First-principles data

Within r2SCAN+rVV10, VW2Te2Se4 (P3m1) is found to have an energy above hull of 97 meV/atom, a cohesive energy of 4.67 eV/atom, a states at Fermi level of 0.05 per eV per atom, an unenhanced Sommerfeld coefficient of 1.08 mJ/(mol K²), a density of 7.99 g/cm³ and a formation energy with spin-orbit coupling of -0.476 eV/atom.